Simulation summary

Within r²SCAN, Lu2Sc2ReNi3 in Pn-3m is found to have a cell volume (Z = 2) of 272.2 Å³. Within MS2, SnBa2Ge in Amm2, #38 is found to have a unit-cell volume of 288.8 Å³, a number of atoms in the cell of 8 and a volume per atom of 36.10 Å³. NbBi2LiO6 in P21/c, #14 was studied in r²SCAN, where its unit cell volume (Z = 2) equals 255.9 Å³ and its volume per atom equals 12.79 Å³. Within GGA-PBEsol, Ti2GeSi3 in P4/nmm, #129 is found to have a unit cell volume of 172.5 Å³ and a number of formula units Z of 2. Within SCAN, AlSb in F-43m is found to have a unit cell volume of 235.2 Å³ and a number of atoms in the cell of 8. Within r²SCAN, GaHf2 in I4/mcm, #140 is found to have a cell volume V of 233.7 Å³, a number of atoms in the cell of 12 and a volume per atom of 19.47 Å³. stannite Cu2MnSnSe4 in I-42m was studied in GGA-PBE, where its cell volume V equals 387.9 Å³, its number of formula units Z equals 2 and its volume per atom equals 24.24 Å³. Within SevenNet-l3i5 (machine-learned potential), InSeO3F in P-1, #2 is found to have a cell volume of 182.6 Å³ and a number of atoms in the cell of 12. Within MACE-MPA-0 (machine-learned potential), Ni3Pt3FePd in P-4m2, #115 is found to have a unit cell volume of 108.6 Å³ and a number of atoms in the cell of 8. La3Sr4Sb4Cl6 in R-3m, #166 was studied in r²SCAN, where its volume of the conventional unit cell (hexagonal axes, Z = 3) equals 1637 Å³ and its volume per atom equals 32.10 Å³. Ni9Pd2Li in P-3m1, #164 was studied in PET-OMat-S (machine-learned potential), where its volume of the unit cell (12 atoms) equals 139.5 Å³. Within GGA-PBEsol, BiNb2TaO10 in P-4, #81 is found to have a unit-cell volume (Z = 1) of 194.3 Å³. Within r²SCAN, NiSrGe in Pnma, #62 is found to have a unit cell volume of 270.5 Å³ and a number of formula units Z of 4. CaSiAs2 in I-42d, #122 was studied in MS-B86bl, where its unit cell volume equals 397.7 Å³, its number of atoms in the cell equals 16 and its volume per atom equals 24.86 Å³. Within MACE-MPA-0 (machine-learned potential), NbP in I41md, #109 is found to have a conventional cell volume of 124.3 Å³ and a number of formula units Z of 4. Within SevenNet-l3i5 (machine-learned potential), HfSi3C4 in P3m1, #156 is found to have a unit cell volume of 94.99 Å³, a number of formula units Z of 1 and a volume per atom of 11.87 Å³.